Calculations on SnMgBr$_{6}$ (space group R-3, rhombohedral) with r²SCAN yield a volume of the unit cell (hexagonal axes, Z = 3) of 691.0 Å³. Calculations on NaCl-type lanthanum nitride with LAK yield a volume of the unit cell (Z = 4) of 153.4 Å³. Calculations on dicobalt phosphide (space group Fm-3m, cubic) with GGA-PBEsol yield a volume of the unit cell of 132.3 Å³ and a number of atoms in the cell of 12. Calculations on Sc$_{2}$SeTe$_{2}$ (space group P-6m2, hexagonal) with GGA-PBE yield a volume of the unit cell of 154.3 Å³ and a number of atoms in the cell of 5. With r²SCAN, we obtain for CuRh$_{2}$MgSc$_{4}$ (space group R-3m, rhombohedral) a volume of the unit cell (hexagonal axes, 24 atoms) of 428.4 Å³. Calculations on Y$_{2}$CaF$_{8}$ (space group C2/m, monoclinic) with SCAN+rVV10 (remark: doubtful: it relaxed to a cell whose proportions differ from the given one's by over 8%) yield a volume of the unit cell of 326.5 Å³, a number of formula units Z of 2 and a volume per atom of 14.84 Å³. With GGA-PBEsol, we obtain for AlNaSe$_{2}$ (space group I4/mcm, tetragonal) a volume of the unit cell (16 atoms) of 358.6 Å³ and a volume per atom of 22.41 Å³. Calculations on SbAl$_{7}$P$_{2}$As$_{6}$ (space group Pm, monoclinic) with r²SCAN yield a volume of the unit cell of 369.9 Å³ and a number of atoms in the cell of 16. With MACE-MPA-0 (machine-learned potential), we obtain for L10 PtCo a volume of the unit cell (Z = 1) of 27.05 Å³. Calculations on CaSrNI (space group P6$_{3}$mc, hexagonal) with r2SCAN+D3(BJ) yield a volume of the unit cell (Z = 2) of 195.7 Å³ and a volume per atom of 24.46 Å³. Calculations on Ga$_{2}$MnCl$_{8}$ (space group Pc, monoclinic) with r2SCAN+U+rVV10 yield a volume of the unit cell (Z = 2) of 561.7 Å³. Calculations on PdSb3As3P (space group Pm-3m) with DFT-LDA yield a volume of the unit cell of 167.0 Å³, a number of formula units Z of 1 and a volume per atom of 20.87 Å³. Calculations on In$_{5}$S$_{5}$Cl (space group P2$_{1}$/m, monoclinic) with r²SCAN yield a volume of the unit cell of 537.2 Å³ and a number of atoms in the cell of 22. With GGA-PBE, we obtain for PbTa$_{2}$Si (space group Pmn2$_{1}$, orthorhombic) a volume of the unit cell of 159.2 Å³ and a number of formula units Z of 2. Calculations on InCuSr$_{2}$O$_{3}$S (space group P4/nmm, tetragonal) with GGA-PBEsol yield a volume of the unit cell (16 atoms) of 254.6 Å³. With r²SCAN, we obtain for ZnPd$_{6}$Ba$_{2}$As (space group C2/m, monoclinic) a volume of the unit cell (Z = 2) of 437.0 Å³.